{"compound": "In4Te2SeS", "space_group": "R3m", "method": "HSE06+D3(BJ)", "bulk modulus B [GPa]": 32}
{"compound": "Ni5 Si1", "space_group": "Cm, monoclinic", "method": "DFT-r2SCAN", "Ni 3d PDOS at EF (states/eV/Ni atom)": 1.20, "Si 3p PDOS at EF (states/eV/Si atom)": 0.22}
{"compound": "Cs2RbV3F12", "space_group": "P-1", "method": "r2SCAN+U", "principal EFG component Vzz at the Cs site [×10²¹ V/m²]": -3.25, "asymmetry parameter of the electric field gradient at Cs": 0.50, "unsigned quadrupole coupling constant (QCC) of Cs [MHz]": 0.269, "max. NQR freq. (Cs) [MHz]": 0.056, "principal EFG component Vzz at the Rb site [×10²¹ V/m²]": -5.02, "asymmetry parameter of the electric field gradient at Rb": 0.11}
{"compound": "Cu1 Ga3 Sc3", "space_group": "C2/m, monoclinic", "method": "DFT-r2SCAN", "elastic constant C46 [GPa]": 1.8}
{"compound": "Cr1 P1 S2 Se2", "space_group": "C2/m, monoclinic", "system": "at 300 K", "method": "r2SCAN+rVV10", "frequency at 50% cumulative lattice thermal conductivity [cm^-1]": 42, "frequency at 90% cumulative lattice thermal conductivity [cm^-1]": 82}
{"compound": "Cl4 Cs1 H1 Tl2", "space_group": "Fmm2, orthorhombic", "method": "r2SCAN+rVV10", "m*_DOS (electrons) [mₑ]": 0.96, "electron effective density of states (Nc) at 300 K [cm^-3]": 2.4e+19, "energy separation to the next conduction band [eV]": 0.83, "hole effective mass mh* [mₑ]": 0.57, "hole DOS effective mass [mₑ]": 0.74, "300 K effective density of valence-band states NV [cm^-3]": 1.6e+19}
{"compound": "Mg1 O6 Pu1 Ra2", "space_group": "Fm-3m, cubic", "method": "DFT-r2SCAN", "average electron effective mass [mₑ]": 35.00}
{"compound": "Ag6 F12 Te1", "space_group": "R-3, rhombohedral", "method": "DFT-HSE06", "calculated bandgap Eg for a single spin orientation [eV]": 3.91}
{"compound": "TiNb2B2", "space_group": "P4/mbm", "method": "DFT-r2SCAN", "transition temperature Tc calculated with μ* set to 0.10 [K]": 1.5, "transition temperature Tc calculated with μ* set to 0.16 [K]": 0.24}
{"compound": "Bi1 Ca2 O6 V1", "space_group": "Cmc2_1, orthorhombic", "system": "Ca antisite on the Bi site", "method": "DFT-HSE06", "remark": "further charges may be stable", "transition level ε(2+/+) measured from the VBM [eV]": 0.10, "transition level ε(2+/+) measured down from the CBM [eV]": 4.10, "transition level ε(+/−) measured from the VBM [eV]": 0.67, "transition level ε(+/−) measured down from the CBM [eV]": 3.54}
{"compound": "a-Si–Al–Hf–O–N (14.5 at.% Si, 11.2 at.% Al, 10.5 at.% Hf, 57.4 at.% O and 6.4 at.% N)", "method": "r2SCAN+rVV10", "remark": "a learned potential made the glass", "minimum thermal conductivity at 300 K (Cahill-Pohl model) [W/(m K)]": 1.0, "high-temperature amorphous limit of thermal conductivity (Cahill–Pohl) [W/(m K)]": 1.2, "longitudinal acoustic velocity [km s⁻¹]": 5.55, "transverse sound velocity vt [km s⁻¹]": 3.04}
{"compound": "C16H12F6N2O2Pd", "space_group": "P-1", "method": "r2SCAN+rVV10", "mean Bader atomic volume of nitrogen [Å3]": 11.9, "mean Bader atomic volume of hydrogen [Å3]": 6.4, "mean Bader atomic volume of palladium [Å3]": 18.1, "mean Bader atomic volume of carbon [Å3]": 8.8, "mean Bader atomic volume of oxygen [Å3]": 14.3, "mean Bader atomic volume of fluorine [Å3]": 15.2}